Simulation summary

compound  symmetry  method  remark  result  measured
CsRbHgBr4  P2_1/m, No. 11  r²SCAN+rVV10  -  energy above hull (E_hull) 7 meV atom⁻¹; cohesive energy per atom 2.59 eV atom⁻¹; mass density 4.70 g/cm^3; E_form (SOC) -1.411 eV atom⁻¹  -
ordered Ba0.25Sr0.75O  Pm-3m, No. 221  DFT (r2SCAN)  -  energy above hull (E_hull) 43 meV atom⁻¹; cohesive energy per atom 5.23 eV atom⁻¹; mass density 5.26 g/cm^3  -
C30H8F10N4  P-1, No. 2  r²SCAN+rVV10  -  energy above hull (E_hull) 362 meV atom⁻¹; cohesive energy per atom 5.61 eV atom⁻¹; mass density 1.92 g/cm^3  -
LiTlNbF6  P-31c, No. 163  DFT (r2SCAN)  -  energy above hull (E_hull) 42 meV atom⁻¹; cohesive energy per atom 4.67 eV atom⁻¹; mass density 4.60 g/cm^3; E_form (SOC) -2.944 eV atom⁻¹  -
Cs2IrO2F4  C2/m, No. 12  DFT (r2SCAN)  -  energy above hull (E_hull) 16 meV atom⁻¹; cohesive energy per atom 3.97 eV atom⁻¹; mass density 5.55 g/cm^3; E_form (SOC) -2.020 eV atom⁻¹  -
Mg3MnO4  I4/mmm, No. 139  r²SCAN+U  -  energy above hull (E_hull) 24 meV atom⁻¹; mass density 4.06 g/cm^3  -
LiLa(CO3)2  C2/c, No. 15  DFT (r2SCAN)  -  energy above hull (E_hull) 0.0 meV atom⁻¹; cohesive energy per atom 6.12 eV atom⁻¹; mass density 3.90 g/cm^3  -
Tl10Hg3Cl16  I4/m, No. 87  r²SCAN+rVV10  -  energy above hull (E_hull) 9 meV atom⁻¹; cohesive energy per atom 2.72 eV atom⁻¹; mass density 6.53 g/cm^3; E_form (SOC) -1.047 eV atom⁻¹  -
SrPbMnCl6  P-31c, No. 163  r²SCAN+U+rVV10  -  energy above hull (E_hull) 62 meV atom⁻¹; mass density 3.68 g/cm^3; E_form (SOC) -1.863 eV atom⁻¹  -
CaMn2PN  Cmcm  DFT (r2SCAN)  -  energy above hull (E_hull) 0.0 meV atom⁻¹; cohesive energy per atom 4.31 eV atom⁻¹; mass density 4.46 g/cm^3  -
La3MnGaS7  P6_3, No. 173  DFT (r2SCAN)  -  energy above hull (E_hull) 0.0 meV atom⁻¹; cohesive energy per atom 5.18 eV atom⁻¹; mass density 4.59 g/cm^3  -
SrPdF6  R-3  DFT (r2SCAN)  -  energy above hull (E_hull) 37 meV atom⁻¹; cohesive energy per atom 3.94 eV atom⁻¹; mass density 4.21 g/cm^3  -
potassium dichloroargentate (KAgCl2)  Cmcm, No. 63  r²SCAN+rVV10  -  energy above hull (E_hull) 34 meV atom⁻¹; cohesive energy per atom 3.13 eV atom⁻¹; mass density 3.39 g/cm^3  -
SrFeF5  P2_1/c, No. 14  r²SCAN+U  -  energy above hull (E_hull) 30 meV atom⁻¹; mass density 3.60 g/cm^3  -
CsCr(SO4)2  P-3, No. 147  r²SCAN+U  -  energy above hull (E_hull) 0.0 meV atom⁻¹; mass density 3.48 g/cm^3  -
YIn(BO3)2  R-3, No. 148  DFT (r2SCAN)  -  energy above hull (E_hull) 15 meV atom⁻¹; cohesive energy per atom 6.41 eV atom⁻¹; mass density 4.77 g/cm^3  -
Mg2PaN3  Immm, No. 71  DFT (r2SCAN)  -  energy above hull (E_hull) 0.0 meV atom⁻¹; cohesive energy per atom 5.45 eV atom⁻¹; mass density 7.13 g/cm^3; E_form (SOC) -1.442 eV atom⁻¹  -
NaTlBr2  R-3m  r²SCAN+rVV10  -  energy above hull (E_hull) 28 meV atom⁻¹; cohesive energy per atom 2.96 eV atom⁻¹; mass density 5.27 g/cm^3; E_form (SOC) -1.306 eV atom⁻¹  -
CsFePaO5  C2/c, No. 15  r²SCAN+U  -  energy above hull (E_hull) 162 meV atom⁻¹; mass density 5.83 g/cm^3; E_form (SOC) -2.509 eV atom⁻¹  -
holmium(III) bromide (HoBr3)  C2/m, No. 12  r²SCAN+rVV10  4f levels left out  energy above hull (E_hull) 0.0 meV atom⁻¹; mass density 4.97 g/cm^3  HoBr3 (FeCl3 type, R-3): density = 4.86 g/cm³
tolbachite (cupric chloride)  C2/m, No. 12  r²SCAN+rVV10  -  energy above hull (E_hull) 0.0 meV atom⁻¹; cohesive energy per atom 3.06 eV atom⁻¹; mass density 3.51 g/cm^3  cohesive energy = 2.85 eV per atom (heats of formation), density = 3.44 g/cm³
La3SiN3Se2  R-3  DFT (r2SCAN)  -  energy above hull (E_hull) 0.0 meV atom⁻¹; cohesive energy per atom 5.93 eV atom⁻¹; mass density 5.68 g/cm^3  -
Cs7Nb(SO4)6  R-3  DFT (r2SCAN)  -  energy above hull (E_hull) 0.0 meV atom⁻¹; cohesive energy per atom 4.52 eV atom⁻¹; mass density 3.54 g/cm^3  -
FeInNpO6  P42nm  r²SCAN+U  -  energy above hull (E_hull) 17 meV atom⁻¹; mass density 7.42 g/cm^3  -
SrB2Se4  Cc, No. 9  DFT (r2SCAN)  -  energy above hull (E_hull) 35 meV atom⁻¹; cohesive energy per atom 4.27 eV atom⁻¹; mass density 4.27 g/cm^3  -
C12H28N12O2  P-1  r²SCAN+rVV10  -  energy above hull (E_hull) 260 meV atom⁻¹; cohesive energy per atom 4.19 eV atom⁻¹; mass density 1.42 g/cm^3  -
AlNSCl3  P2_1/c, No. 14  r²SCAN+rVV10  -  energy above hull (E_hull) 180 meV atom⁻¹; cohesive energy per atom 3.66 eV atom⁻¹; mass density 2.11 g/cm^3  -
CsAgBr2  Cmcm, No. 63  r²SCAN+rVV10  -  energy above hull (E_hull) 0.0 meV atom⁻¹; cohesive energy per atom 2.98 eV atom⁻¹; mass density 5.04 g/cm^3  -
CsNaNpF6  P-31c, No. 163  r²SCAN+U  -  energy above hull (E_hull) 47 meV atom⁻¹; mass density 4.18 g/cm^3  -
Tl2CrZr2Se6  C2/m  r²SCAN+rVV10  -  energy above hull (E_hull) 26 meV atom⁻¹; cohesive energy per atom 4.44 eV atom⁻¹; mass density 6.30 g/cm^3; E_form (SOC) -1.085 eV atom⁻¹  -
thallium trichloride (TlCl3)  C2/m, No. 12  r²SCAN+rVV10  -  energy above hull (E_hull) 0.0 meV atom⁻¹; cohesive energy per atom 2.51 eV atom⁻¹; mass density 4.66 g/cm^3; E_form (SOC) -0.917 eV atom⁻¹  cohesive energy = 2.23 eV per atom (heats of formation), density = 4.7 g/cm³ (298 K), formation enthalpy = -315.1 kJ/mol (298.15 K)
KNpGeBr6  P-31c, No. 163  r²SCAN+U  -  energy above hull (E_hull) 36 meV atom⁻¹; mass density 4.11 g/cm^3  -